Calculated properties

We ran DFT (r2SCAN) on Sb3AsS6 (Pmc21) (remark: signs depend on the cell's orientation) and found that its second-order NLO tensor element d31 is 73.6 pm/V, its second-order NLO tensor element d32 is -13.7 pm/V and its second-order NLO tensor element d33 is -6.79 pm/V.

When tetragonal Ag₂MgSnS₄ (I4̄, #82) is calculated with DFT (r2SCAN) (remark: signs depend on the cell's orientation), the second-order NLO tensor element d14 is 12.2 pm/V and the second-order NLO tensor element d31 is -1.79 pm/V.

When CuBeGaSe3 (Cm) is calculated with DFT (r2SCAN) (remark: signs depend on the cell's orientation), the second-order NLO tensor element d33 is 33.1 pm/V, the second-order NLO tensor element d11 is -25.2 pm/V, the second-order NLO tensor element d13 is 21.8 pm/V, the second-order NLO tensor element d12 is 15.9 pm/V, the second-order NLO tensor element d31 is -5.27 pm/V and the second-order NLO tensor element d32 is -0.67 pm/V.